Simulation summary

rock-salt RbH (Fm-3m) | GGA-PBEsol (remark: doubtful) | mean linear thermal expansivity at 300 K 37.79 10⁻⁶/K | average Grüneisen parameter at 300 K 1.127 | heat capacity C_p at 300 K 40.66 J/(mol K) | S(298.15 K) 63.06 J/(mol K)
Ti4Fe3Re (Im-3m) | PET-OMAD-S (machine-learned potential) | mean linear thermal expansivity at 300 K 8.262 10⁻⁶/K | average Grüneisen parameter at 300 K 1.664 | heat capacity C_p at 300 K 183.44 J/(mol K) | S(298.15 K) 210.16 J/(mol K)
Mg2RhAu (P4/mmm) | PET-OMAD-S (machine-learned potential) | mean linear thermal expansivity at 300 K 15.37 10⁻⁶/K | average Grüneisen parameter at 300 K 2.043 | heat capacity C_p at 300 K 94.76 J/(mol K) | S(298.15 K) 130.60 J/(mol K)
TiMo (Pm-3m) | GGA-PBEsol | mean linear thermal expansivity at 300 K 8.895 10⁻⁶/K | average Grüneisen parameter at 300 K 1.852 | heat capacity C_p at 300 K 49.90 J/(mol K) | S(298.15 K) 68.54 J/(mol K)
antifluorite Ca2Ge | GGA-PBEsol | mean linear thermal expansivity at 300 K 14.40 10⁻⁶/K | average Grüneisen parameter at 300 K 1.228 | heat capacity C_p at 300 K 72.84 J/(mol K) | S(298.15 K) 107.70 J/(mol K)
Mg8Sn3Ge (Pm-3m) | PET-OMAD-S (machine-learned potential) | mean linear thermal expansivity at 300 K 15.63 10⁻⁶/K | average Grüneisen parameter at 300 K 1.219 | heat capacity C_p at 300 K 287.5 J/(mol K) | S(298.15 K) 413.9 J/(mol K)
KNa3F4 (Pm-3m) | PET-OMAD-S (machine-learned potential) | mean linear thermal expansivity at 300 K 39.12 10⁻⁶/K | average Grüneisen parameter at 300 K 1.870 | heat capacity C_p at 300 K 197.92 J/(mol K) | S(298.15 K) 251.36 J/(mol K)
rock-salt TlCl | GGA-PBEsol (remark: doubtful) | mean linear thermal expansivity at 300 K 35.93 10⁻⁶/K | average Grüneisen parameter at 300 K 1.969 | heat capacity C_p at 300 K 52.40 J/(mol K) [observed: TlCl (CsCl type (B2), Pm-3m): heat capacity 50.92 J/(mol K) (298 K); TlCl (CsCl type, Pm-3m): Grüneisen parameter 2.421 (298 K); TlCl (Pm-3m): linear thermal expansion coefficient 53 10⁻⁶/K (293 to 333 K)]